Computed values

Cs4OI2 [I4/mmm] by r²SCAN+rVV10 → theoretical minimum direct energy gap 1.22 eV, theoretical band gap including spin-orbit coupling 1.21 eV
SrPd2Sb2 [P21/m] by DFT (r2SCAN) → λ at the reflectance dip 460 nm, reflectivity at the dip wavelength 21 %
ZrAuAl [Pnma] by DFT (r2SCAN) → Curie temp. 138 K, mean-field ordering temperature 188 K, Curie–Weiss temperature 188 K, spin-wave bandwidth 286 meV
LiGaSi [F-43m], (110) surface, 16.4 Å film by HISS → surface ionization energy 4.24 eV
GeSi2S6 [C2/c] by DFT (r2SCAN) → density ρ 2.59 g/cm3, energy relative to the most stable decomposition products 64 meV per atom, E_coh per atom 4.01 eV/atom
LiScVF6 [P4_2nm] by r²SCAN+U → effective density of states at the valence band edge at 300 K 1.2e+21 per cm³, splitting between the top valence band and the next same-spin band 0.00 eV
monoclinic HfO2 [P2_1/c], N_i-N_i complex by hybrid DFT (HSE06) (remark: N_i–N_i(+6) may not be converged; shallow levels aren't counted) → maximum stable charge 6 e
RbFe(SO4)2 [C2/m] by r²SCAN+U → electric field gradient V_zz at Rb -3.40 ×10²¹ V/m², EFG asymmetry parameter η at the Rb site 0.44, magnitude of the Rb quadrupole coupling constant 11.0 MHz, position of the highest-frequency peak in the rubidium NQR spectrum 5.67 MHz, electric field gradient V_zz at Fe 1.66 ×10²¹ V/m², EFG asymmetry parameter η at the Fe site 0.32
HfTiB4 [P6/mmm], 1/1 superlattice by DFT (PBEsol) (remark: doubtful: the average over energy may be far from the value at the Fermi level itself, and can even change the other way) → electronic density of states near the Fermi level (within about 0.4 eV) 0.124 states/eV per atom
Pd3Se4 [Fd-3m] by DFT (r2SCAN) → rigidity modulus 16 GPa, Young's modulus (Y) 46 GPa
PON [R32] by DFT (r2SCAN) → rigidity modulus 49 GPa, Young's modulus (Y) 127 GPa
Pd6Al5 [P-1], non-spin-polarized by DFT (r2SCAN) → ΔH_f -0.79 eV/atom
β-MoB2 [R-3m], dilute Si solute by DFT (r2SCAN) (remark: it replaces B) → enthalpy of dissolution per solute atom at saturation 1.15 eV, solute-induced volume change 7.1 Å³ per solute atom
LiHfIrGe [F-43m], +3% shear strain between [001] and [110] by B3PW91 → theoretical band gap 2.13 eV
CuAuSe4 [P21/m], holes by r²SCAN + spin-orbit coupling (remark: The undoped crystal's own electrons and holes change the coefficient by 10 μV/K or more up to 10¹⁹ per cm³ at 300 K, up to 10²⁰ at 600 K and up to 10²⁰ at 900 K, and the second set's often at heavier doping and lower temperature too. Those values, of which some even have their sign reversed, hang on the gap, and on giving electrons and holes the same relaxation time. r2SCAN usually makes a gap too narrow. HSE06 gives these bands a gap of 0.52 eV) → S at carrier concentration 1e+18 cm⁻³ and T = 900 K -39 μV K⁻¹, S at carrier concentration 1e+19 cm⁻³ and T = 900 K -13 μV K⁻¹, S at carrier concentration 1e+20 cm⁻³ and T = 900 K 150 μV K⁻¹, S at carrier concentration 1e+21 cm⁻³ and T = 900 K 101 μV K⁻¹
PtSi [I4/mcm] by DFT (r2SCAN) → room-temperature resistivity 20.0 μΩ cm; vs measured: PtSi (Pnma): resistivity = 30 μΩ cm
MgCd2Hg2Te5 [Cm], Ga substituting for Hg (site 1 of 2), 1 in 6 by DFT (r2SCAN) (remark: doubtful) → ΔE_sub 0.23 eV
NaTlTeCl6 [P-31c] by r²SCAN+rVV10 → m_e* (DOS) 5.7 m₀, N_c at 300 K 3.4e+20 per cm³, energy separation to the next conduction band 0.00 eV, valence-band hole effective mass 0.81 m₀, hole DOS mass m_dh 0.77 m₀, effective density of states at the valence band edge at 300 K 1.7e+19 per cm³
GaAlCr2O6 [R3] by r²SCAN+U → average vibrational frequency of the gallium atoms 234 1/cm, average vibrational frequency of the aluminum atoms 408 1/cm, average vibrational frequency of the chromium atoms 334 1/cm, average vibrational frequency of the oxygen atoms 507 1/cm
ZrPd4Sn [Cmmm] by DFT (r2SCAN) → ħω_p (intraband, unscreened) 4.88 eV, lowest principal unscreened plasma frequency 3.97 eV, lowest plasmon energy 12.37 eV, percentage of solar radiation absorbed by an opaque slab 47 %, T_lum (film thickness 10 nm) 26 %, width of the hyperbolic region 0.00 eV
TiGaSi [Cmcm], under 12 GPa pressure by PET-OMat-S (machine-learned potential) → cell volume per atom 13.9 A^3/atom
ThAs2 [P4/nmm] by DFT (r2SCAN) → real part of the dielectric constant at a wavelength of 633 nm 3.3, optical dielectric constant (imaginary part, 633 nm) 6.7
La2MgSi2 [P4/mbm] by DFT (r2SCAN) → cell volume per atom 25.5 A^3/atom
Pt2In2O7 [Fd-3m], holes by r²SCAN + spin-orbit coupling → maximum PF/τ at 300 K with a Seebeck coefficient of at least 100 μV/K in magnitude 5.7 ×10¹⁰ W/(m K² s)